Computed values

With r²SCAN+U, we obtain for Ca2NiTe4O10Cl2 (P-1) a sizes of spin moments (with spin-orbit coupling, Ni) of 1.67 μB and a net spin moment (with spin-orbit coupling) of 2.00 μB per formula unit.
Calculations on CsNaNpBr5 (C2/c) with r²SCAN+U yield a sizes of spin moments (with spin-orbit coupling, Np) of 3.65 μB and a net spin moment (with spin-orbit coupling) of 3.88 μB per formula unit.